Calculations on an iodine dopant on a sulfur site (I_S) (site 1 of 2) in ordered GeS0.25Se0.75 [No. 6] (1 out of 4) with rVV10 yield a substitution energy of 0.88 eV.

Calculations on a silicon dopant on an antimony site (Si_Sb) (site 3 of 3) in AlGa4As2Sb3 [No. 8] (1 out of 9) with DFT-r2SCAN yield a substitution energy of 0.94 eV.